DFT results

Crystal	Symmetry	System	Functional	Remark	Result
MnMoTeO6	P2_12_12, no. 18	-	r2SCAN+U+rVV10 and HSE06	-	longitudinal piezoelectric e constant maximised over direction 0.23 C/m2; maximum longitudinal piezoelectric strain constant 4.8 pC/N; maximum piezoelectric strain constant in shear 15.2 pC/N; magnitude of the hydrostatic piezoelectric coefficient dh 0.0 pC/N; highest longitudinal piezoelectric coefficient g 33.7 mV m/N; maximum thickness-mode electromechanical coupling coefficient k_t² 0.4 %
BaV2O6 (barium vanadium oxide)	P-31m, no. 162	p-type carriers	HSE06 with spin–orbit coupling	-	maximum power factor per unit relaxation time (PF/τ) at 300 K 8.4 ×10¹⁰ W/(m K² s); maximum power factor per unit relaxation time (PF/τ) at 600 K 24 ×10¹⁰ W/(m K² s); maximum power factor per unit relaxation time (PF/τ) at 900 K 36 ×10¹⁰ W/(m K² s)
Y4C7 (yttrium carbide)	P2_1/c, no. 14	p-type carriers	r2SCAN with spin–orbit coupling	The undoped crystal's own electrons and holes change the coefficient by 10 μV/K or more up to 10¹⁹ per cm³ at 300 K, up to 10²⁰ at 600 K and up to 10²⁰ at 900 K, and the second set's often at heavier doping and lower temperature too. Those values, of which some even have their sign reversed, hang on the gap, and on giving electrons and holes the same relaxation time. r2SCAN usually makes a gap too narrow. HSE06 gives these bands a gap of 0.33 eV	peak relaxation-time-normalized power factor at 300 K with S at least 100 μV K⁻¹ in absolute value 4.4 ×10¹⁰ W/(m K² s); peak relaxation-time-normalized power factor at 600 K with S at least 100 μV K⁻¹ in absolute value 15 ×10¹⁰ W/(m K² s)
Ag8SF6	R-3, no. 148	-	PBEsol	-	formation energy per atom -0.8 eV atom⁻¹
O0.7143Ta0.2857 glass	-	Ta-site B (B_{Ta}), mean over sites, Fermi level at the valence band's top, against α-rhombohedral B and bcc Ta	r²SCAN	the same calculation in HSE06 failed its lab check; a learned potential made the glass	formation energy in charge state 0 5.77 eV; formation energy in charge state -1 7.22 eV; formation energy in charge state -2 7.62 eV
ordered Sn0.25Si0.75	P-4m2, no. 115	at a pressure of 1 GPa	PBEsol+SOC	without LO-TO splitting	highest-frequency Γ mode without LO–TO splitting 461 cm⁻¹
CuNi2Se3 (copper nickel selenide)	P2_1/m, no. 11	-	r2SCAN+rVV10	-	calculated energy gap 0.0 eV
ordered CuGeAs0.5P1.5	C2, no. 5	at 300 kelvin	r²SCAN	metallic, and in good metals electrons carry most of the heat; the lattice part leaves out scattering by electrons, so may be too high	κ_lat 15 W/m·K; lattice thermal conductivity without isotope scattering 16 W/m·K; lattice thermal conductivity at a crystallite size of 100 nm 6.6 W/m·K; thermal diffusivity of the lattice 7.9 mm²/s; isochoric heat capacity per unit volume 1.94 MJ/(m³ K); heat-capacity-weighted anharmonic phonon linewidth as a percentage of frequency 0.93